Computed values

AgSrP (P63/mmc); DD-r2SCANH with spin-orbit coupling; computed electronic band gap 1.00 eV
C7H5Br2O2Re (P21/m); DFT-HSE06; computed electronic band gap 2.59 eV
LaBS3O12 (C2/c); DFT-HSE06; computed electronic band gap 7.57 eV
ErTbK2Te4 (P2/m); r2SCAN+rVV10 (remark: 4f levels left out); computed electronic band gap 1.55 eV
Mg2NbN3 (C2/c); DFT-r2SCAN; computed electronic band gap 1.65 eV
clinopyroxene MnCaSi2O6; r2SCAN+U; computed electronic band gap 3.69 eV
Ga2Ca3Si3O12 (Ia-3d); DFT-HSE06; computed electronic band gap 6.51 eV
Rh2Si (Pnma); DFT-r2SCAN; computed electronic band gap 0.00 eV
CH3KO4S (P21/c); r2SCAN+rVV10; computed electronic band gap 6.40 eV
ordered Ba0.25Sr0.5Ca0.25Te (P2/m), +1% biaxial strain in the (100) plane; HISS; computed electronic band gap 2.63 eV
Na2SiSeO6 (R3); DFT-HSE06; computed electronic band gap 4.91 eV
AmRbCl6 (C2/m); r2SCAN+rVV10; computed electronic band gap 0.61 eV
MnBi3Se6 (R3); DFT-HSE06; computed electronic band gap 0.00 eV
EuSHI (P63mc); DFT-HSE06; computed electronic band gap 2.88 eV
LaGeSbO6 (P312); DFT-HSE06; computed electronic band gap 5.61 eV
Pt3Sr4Si (Pmm2); DFT-r2SCAN; computed electronic band gap 0.00 eV
ordered Sn0.25Si0.75 (P3m1), on the lattice of GeSi3; DFT (LDA); computed electronic band gap 0.00 eV
Ni4SrP2 (R-3m); DFT-r2SCAN; computed electronic band gap 0.00 eV
CuSr2F6 (I4/mmm); DFT-HSE06; computed electronic band gap 3.66 eV
CaZrAs2O8 (I-4m2); DD-r2SCANH with spin-orbit coupling; computed electronic band gap 7.18 eV
Pd2MnO6 (Pnnm); DFT-r2SCAN; computed electronic band gap 0.37 eV
CdVCe2As2O2 (P-4m2); DFT-HSE06; computed electronic band gap 0.00 eV
Zr2HfSe6 (P-31m); DFT-HSE06; computed electronic band gap 1.03 eV
SrLiNaSiO4 (I-4); B1WC; computed electronic band gap 6.12 eV
VIrCaO6 (C2/c); DFT-HSE06; computed electronic band gap 1.94 eV
β-Gd2B4O9; DFT-r2SCAN; computed electronic band gap 4.62 eV
BaAgBi0.233P0.767 (P63/mmc), random alloy; DFT-HSE06; computed electronic band gap 0.71 eV
UAg2CeO2Se2 (P4mm); DFT-HSE06; computed electronic band gap 0.00 eV
InCuSc(10-10) surface (P-62m), 6.3 Å film; HISS; computed electronic band gap 0.00 eV
BiAu6Ag (P4/mmm); DFT-HSE06; computed electronic band gap 0.00 eV
Pt2Pd5 (C2/m); r2SCAN+rVV10; computed electronic band gap 0.00 eV
C28H40NiO2P2 (P-1); DFT-HSE06; computed electronic band gap 3.75 eV